Calculated properties

vdW-DF-cx gives xenotime YPO4 in I41/amd a volume of the conventional unit cell of 286.6 Å³ and a number of formula units Z of 4.
r²SCAN gives ZnLiSbO4 in Imma a volume of the conventional unit cell of 320.9 Å³ and a number of atoms in the cell of 28.
RPBE gives C14 Laves phase Fe2Nb a volume of the conventional unit cell of 161.6 Å³ and a number of atoms in the cell of 12.
MACE-MPA-0 (machine-learned potential) gives Co3Nb3GeSi2 in P-6 a volume of the conventional unit cell (9 atoms) of 123.8 Å³.
r²SCAN predicts that SnIr6ScB in F-43m has a volume of the conventional unit cell (36 atoms) of 519.8 Å³.
GGA-PBEsol predicts that ordered Ba0.5Ca0.5HfO3 in P4/mmm has a volume of the conventional unit cell of 138.6 Å³, a number of atoms in the cell of 10 and a volume per atom of 13.86 Å³.
GGA-PBEsol gives Al2GaP2N in Imm2 a volume of the conventional unit cell (12 atoms) of 200.5 Å³.
PET-OMAD-S (machine-learned potential) gives CuV3 in Cmmm a volume of the conventional unit cell of 99.81 Å³ and a number of atoms in the cell of 8.
PET-MAD-S 1.6 (machine-learned potential) gives NaY2CuS4 in Cmcm a volume of the conventional unit cell of 694.0 Å³ and a number of atoms in the cell of 32.
PET-MAD-S 1.6 (machine-learned potential) predicts that hexagonal diamond Si has a volume of the conventional unit cell (4 atoms) of 80.84 Å³.
r2SCAN+U predicts that V4BaO9 in P4/n has a volume of the conventional unit cell of 412.2 Å³, a number of atoms in the cell of 28 and a volume per atom of 14.72 Å³.
MACE-MPA-0+D3(BJ) (machine-learned potential) gives TlCsO2 in R-3m a volume of the conventional unit cell (hexagonal axes, Z = 3) of 221.7 Å³.
SevenNet-l3i5 (machine-learned potential) gives ordered HfTe0.5Se0.5 in P-6m2 a volume of the conventional unit cell of 85.18 Å³ and a number of atoms in the cell of 4.
r2SCAN+SOC predicts that ZnIrTi4 in P4/mmm has a volume of the conventional unit cell (Z = 1) of 94.19 Å³ and a volume per atom of 15.70 Å³.
r²SCAN predicts that ZrCuSi in Pnma has a volume of the conventional unit cell (Z = 4) of 185.2 Å³.
SCAN+rVV10 predicts that InAuCu2 in P4/mmm has a volume of the conventional unit cell (4 atoms) of 59.77 Å³.
optB86b-vdW gives Sn3ZnCs2Se8 in P212121 a volume of the conventional unit cell (Z = 4) of 1807 Å³.
r2SCAN+U predicts that MoLa2O5 in P4/m has a volume of the conventional unit cell (64 atoms) of 982.4 Å³.
GGA-PBEsol gives LaGeBi2 in P4/mmm a volume of the conventional unit cell of 108.6 Å³ and a number of formula units Z of 1.
HSE predicts that Ca2RuC6 in R-3m has a volume of the conventional unit cell (hexagonal axes, Z = 3) of 438.2 Å³ and a volume per atom of 16.23 Å³.
r2SCAN+rVV10 predicts that PdCs2I4 in I4/mmm has a volume of the conventional unit cell of 685.9 Å³ and a number of atoms in the cell of 14.
SevenNet-l3i5 (machine-learned potential) predicts that SnTaCa2O6 in P4/mmm has a volume of the conventional unit cell (10 atoms) of 134.7 Å³ and a volume per atom of 13.47 Å³.
MACE-MPA-0 (machine-learned potential) gives Pb2ZrTiO6 in Amm2 a volume of the conventional unit cell (20 atoms) of 297.6 Å³ and a volume per atom of 14.88 Å³.
DFT-LDA predicts that HgHf2N in Cmcm has a volume of the conventional unit cell of 247.7 Å³, a number of atoms in the cell of 16 and a volume per atom of 15.48 Å³.
BEEF-vdW gives T′-La2CuO4 in I4/mmm a volume of the conventional unit cell (14 atoms) of 207.7 Å³ and a volume per atom of 14.84 Å³.
r²SCAN predicts that FeMn4Nb2B2 in Pmmn has a volume of the conventional unit cell (Z = 2) of 231.1 Å³.
vdW-DF gives Mg2AsCl in R3m a volume of the conventional unit cell (hexagonal axes) of 342.9 Å³ and a number of formula units Z of 3.
HSE gives GaIn3PdSr in Cm a volume of the conventional unit cell (Z = 4) of 566.0 Å³ and a volume per atom of 23.58 Å³.
PET-OMAD-S (machine-learned potential) predicts that Mo3WC4 in P-6m2 has a volume of the conventional unit cell of 81.64 Å³ and a number of formula units Z of 1.
r²SCAN predicts that Hg2Cu2SF6 in Fd-3m has a volume of the conventional unit cell of 1239 Å³ and a number of formula units Z of 8.
SevenNet-0 (machine-learned potential) gives SnMnSr2O6 in I4/m a volume of the conventional unit cell of 253.6 Å³ and a number of atoms in the cell of 20.
HSE predicts that stannite CdCu2GeS4 has a volume of the conventional unit cell of 321.7 Å³ and a number of formula units Z of 2.